Calculated properties

Q: What does r2SCAN+rVV10 give for Ba3CuU2S9 [Cm]?
A: The occupation n_5p per Ba atom is 6.0, the occupied Ba 5p band center relative to the valence band maximum is -12.83 eV, the occupation n_3d per Cu atom is 9.5, the occupied Cu 3d band center relative to the valence band maximum is -2.79 eV, the occupation n_6d per U atom is 2.9 and the occupation n_5f per U atom is 2.9.

Task: estimate the r²SCAN result for NiRhPdPt [I-4m2].
Answer: occupation n_3d per Ni atom 8.7, Ni 3d-band center vs. E_F (occupied states) -1.93 eV, occupation n_4d per Rh atom 8.2, Rh 4d-band center vs. E_F (occupied states) -2.66 eV, occupation n_4d per Pd atom 9.2 and Pd 4d-band center vs. E_F (occupied states) -3.33 eV

Q: What does r²SCAN give for NiPd2Zn3 [P-3m1]?
A: The occupation n_3d per Ni atom is 9.1, the Ni 3d-band center vs. E_F (occupied states) is -1.61 eV, the occupation n_4d per Pd atom is 9.6, the Pd 4d-band center vs. E_F (occupied states) is -3.54 eV, the occupation n_3d per Zn atom is 10 and the Zn 3d-band center vs. E_F (occupied states) is -7.49 eV.

Task: estimate the r²SCAN result for MgCdGe2O6 [C2/c].
Answer: occupation n_4d per Cd atom 9.9, occupied Cd 4d band center relative to the valence band maximum -6.06 eV, occupation n_4s per Ge atom 0.5, occupied Ge 4s band center relative to the valence band maximum -7.54 eV, occupation n_4p per Ge atom 1.0 and occupied Ge 4p band center relative to the valence band maximum -4.37 eV

Q: What does r²SCAN give for CaAgZnF6 [P4_2nm]?
A: The occupation n_4d per Ag atom is 9.3, the occupied Ag 4d band center relative to the valence band maximum is -2.38 eV, the occupation n_3d per Zn atom is 9.9, the occupied Zn 3d band center relative to the valence band maximum is -3.52 eV, the occupation n_2p per F atom is 5.7 and the occupied F 2p band center relative to the valence band maximum is -3.05 eV.

Task: estimate the r²SCAN result for LaPtCuGe2 [I-4m2].
Answer: occupation n_5d per La atom 2.2, La 5d-band center vs. E_F (occupied states) -2.61 eV, occupation n_4f per La atom 0.2, La 4f-band center vs. E_F (occupied states) -2.06 eV, occupation n_5d per Pt atom 9.0 and Pt 5d-band center vs. E_F (occupied states) -3.64 eV

Task: estimate the r²SCAN result for La2HfCo [Pnma].
Answer: occupation n_3d per Co atom 7.9 and Co 3d-band center vs. E_F (occupied states) -1.81 eV

Q: What does r²SCAN give for SnO(SeO3) [Ima2]?
A: The occupation n_2p per O atom is 4.9 and the occupied O 2p band center relative to the valence band maximum is -2.68 eV.

Q: What does r²SCAN give for LiAcAgGe2 [I-4m2]?
A: The occupation n_6d per Ac atom is 2.2, the Ac 6d-band center vs. E_F (occupied states) is -2.72 eV, the occupation n_5f per Ac atom is 0.4, the Ac 5f-band center vs. E_F (occupied states) is -3.21 eV, the occupation n_4d per Ag atom is 9.7 and the Ag 4d-band center vs. E_F (occupied states) is -5.17 eV.

Q: What does r²SCAN give for Mn6NiRh [P4/mmm]?
A: The occupation n_3d per Mn atom is 5.6, the Mn 3d-band center vs. E_F (occupied states) is -3.42 eV, the occupation n_3d per Ni atom is 8.9, the Ni 3d-band center vs. E_F (occupied states) is -2.36 eV, the occupation n_4d per Rh atom is 8.5 and the Rh 4d-band center vs. E_F (occupied states) is -3.02 eV.

Q: What does r²SCAN give for Sc4IrZn3 [P4/mmm]?
A: The occupation n_3d per Sc atom is 2.1, the Sc 3d-band center vs. E_F (occupied states) is -1.94 eV, the occupation n_5d per Ir atom is 8.1, the Ir 5d-band center vs. E_F (occupied states) is -3.11 eV, the occupation n_3d per Zn atom is 9.9 and the Zn 3d-band center vs. E_F (occupied states) is -7.27 eV.

Task: estimate the r²SCAN result for AmZn5 [P6/mmm].
Answer: occupation n_6d per Am atom 3.2, Am 6d-band center vs. E_F (occupied states) -2.75 eV, occupation n_5f per Am atom 6.8, Am 5f-band center vs. E_F (occupied states) -0.60 eV, occupation n_3d per Zn atom 10 and Zn 3d-band center vs. E_F (occupied states) -7.63 eV